Calculated properties

1. C12H24Si3 (Fdd2): r²SCAN+rVV10 C–H nearest-neighbor distance 1.09 Å, NN C–C separation 1.22 Å, Si–C nearest-neighbor distance 1.83 Å
2. MgCoGe2O6 (P-1): r²SCAN+U Ge–O nearest-neighbor distance 1.71 Å, Mg–O nearest-neighbor distance 2.02 Å, Co–O nearest-neighbor distance 2.05 Å
3. Sc6Ni2Pt (Immm): DFT (r2SCAN) NN Ni–Ni separation 2.24 Å, Sc–Ni nearest-neighbor distance 2.55 Å, Sc–Pt nearest-neighbor distance 2.78 Å
4. NiAs2O6 (P-31m): r²SCAN+U As–O nearest-neighbor distance 1.83 Å, Ni–O nearest-neighbor distance 2.11 Å
5. Cs2GeSiTe4 (Fddd): r²SCAN+rVV10 Si–Te nearest-neighbor distance 2.53 Å, Ge–Te nearest-neighbor distance 2.83 Å, Cs–Te nearest-neighbor distance 3.87 Å
6. PbCo2V2O8 (I4_1cd): r²SCAN+U V–O nearest-neighbor distance 1.70 Å, Co–O nearest-neighbor distance 2.05 Å, Pb–O nearest-neighbor distance 2.43 Å
7. Np2Ti2O5S2 (I4/mmm): DFT (r2SCAN) Ti–O nearest-neighbor distance 1.80 Å, Np–O nearest-neighbor distance 2.48 Å, Np–S nearest-neighbor distance 2.87 Å
8. Ra2VF6 (P2_1/c): r²SCAN+U V–F nearest-neighbor distance 2.07 Å, Ra–F nearest-neighbor distance 2.73 Å
9. K4Ce3ThS8 (R-3m): r²SCAN+rVV10 Th–S nearest-neighbor distance 2.82 Å, Ce–S nearest-neighbor distance 2.87 Å, K–S nearest-neighbor distance 3.18 Å
10. In5AlCl8 (F-43m): r²SCAN+rVV10 Al–Cl nearest-neighbor distance 2.14 Å, In–Cl nearest-neighbor distance 2.92 Å
11. CsMgSb (P4/nmm): r²SCAN+rVV10 Mg–Sb nearest-neighbor distance 2.93 Å, Cs–Sb nearest-neighbor distance 3.82 Å
12. MgAuO2 (P-1): DFT (r2SCAN) Au–O nearest-neighbor distance 2.01 Å, Mg–O nearest-neighbor distance 2.04 Å